Calculated properties

DFT-r2SCAN run on Ag2PtZrO5 (space group C2/m) finished: cell volume V = 563.4 Å³, number of formula units Z = 4, volume per atom = 15.65 Å³
PET-MAD-S 1.6 (machine-learned potential) run on BaPbF4 (space group P4/mmm) finished: cell volume V (Z = 1) = 111.5 Å³
DFT-PBEsol run on Ti2Ir2PtZn (space group C2/m) finished: cell volume V (12 atoms) = 172.4 Å³
PET-OMAD-S (machine-learned potential) run on AgAl3 (space group Pm-3m) finished: cell volume V (Z = 1) = 65.36 Å³
DFT-r2SCAN run on GeIrMg (space group P-62m) finished: cell volume V = 143.0 Å³, number of atoms in the cell = 9
rev-vdW-DF2 run on MoSe2Te2Ti (space group P3m1) finished: cell volume V (Z = 1) = 141.6 Å³, volume per atom = 23.61 Å³
DFT-PBEsol run on AgAuPdSc (space group I-4m2) finished: cell volume V = 132.3 Å³, number of formula units Z = 2
PET-MAD-S 1.6 (machine-learned potential) run on BeTiCTe (space group R3m) finished: cell volume V (hexagonal axes, 12 atoms) = 194.1 Å³, volume per atom = 16.17 Å³
DFT-PBEsol run on AgCs3K2Sb2 (space group C2/m) finished: cell volume V (16 atoms) = 642.7 Å³
TM run on LaRu2B2 (space group Fddd) finished: cell volume V = 597.0 Å³, number of formula units Z = 8
DFT-PBE run on Si4TaTi2V (space group Pmm2) finished: cell volume V (8 atoms) = 118.7 Å³, volume per atom = 14.84 Å³
DFT-r2SCAN run on As2GeS3Y6 (space group C2/m) finished: cell volume V (24 atoms) = 556.1 Å³, volume per atom = 23.17 Å³
DFT-r2SCAN run on FeRuGe (space group Pnma) finished: cell volume V = 160.6 Å³, number of atoms in the cell = 12
PET-OMat-S (machine-learned potential) run on Nb2V3Ru3 (space group Cmmm) finished: cell volume V (Z = 2) = 237.0 Å³
MACE-MPA-0 (machine-learned potential) run on SnY (space group P21/m) finished: cell volume V (4 atoms) = 110.6 Å³, volume per atom = 27.65 Å³
DFT-r2SCAN run on AgZr15O32 (space group P1) finished: cell volume V = 550.1 Å³, number of atoms in the cell = 48
DFT-PBEsol run on Ni2SSe (space group I-4m2) finished: cell volume V = 535.5 Å³, number of formula units Z = 8, volume per atom = 16.74 Å³
DFT-r2SCAN run on AgLa2Ni4Si3 (space group P-4m2) finished: cell volume V = 167.1 Å³, number of formula units Z = 1
DFT-r2SCAN run on Ba2Ge3Pt (space group Imm2) finished: cell volume V = 320.5 Å³, number of formula units Z = 2, volume per atom = 26.71 Å³
PET-MAD-S 1.6+D3(BJ) (machine-learned potential) run on 2H-tin(IV) sulfide (space group P-3m1) finished: cell volume V (Z = 1) = 68.66 Å³
DFT (LDA) run on Ni3In4 (space group I4/mmm) finished: cell volume V = 221.3 Å³, number of formula units Z = 2
DFT-PBEsol run on Ge2Si4Ti2W (space group C2/m) finished: cell volume V = 257.4 Å³, number of formula units Z = 2, volume per atom = 14.30 Å³
DFT-r2SCAN run on Ni2Pd4Cu3In3 (space group I4/mmm) finished: cell volume V (Z = 2) = 347.0 Å³, volume per atom = 14.46 Å³
PET-OMat-S (machine-learned potential) run on aluminum monoxycarbide (space group P-6m2) finished: cell volume V (Z = 1) = 42.67 Å³